First-principles data

C2Mo3N2Ti5 (#5)
functional: PET-MAD-S 1.6 (machine-learned potential)
volume of the unit cell (24 atoms): 301.2 Å³

AgLa4 (#87)
functional: r²SCAN
volume of the unit cell: 337.9 Å³
number of atoms in the cell: 10
volume per atom: 33.79 Å³

Sc3AlO (Pm-3m)
functional: PBEsol
unit cell volume: 81.55 Å³
number of formula units Z: 1
volume per atom: 16.31 Å³

GaMgRhTi (#216)
functional: LDA
unit cell volume (Z = 4): 230.2 Å³

BaMnO2 (#152)
functional: PBE
volume of the unit cell: 204.0 Å³
number of atoms in the cell: 12

C11b Ni2Ta
functional: r²SCAN
unit cell volume: 77.40 Å³
number of atoms in the cell: 6

NbS3SeW (#156)
functional: GFN1-xTB (tight binding)
remark: doubtful: it relaxed to a cell whose proportions differ from the given one's by over 8%
unit cell volume (6 atoms): 102.2 Å³

Cr2HfW2Zr (#44)
functional: PBEsol
cell volume V (12 atoms): 195.0 Å³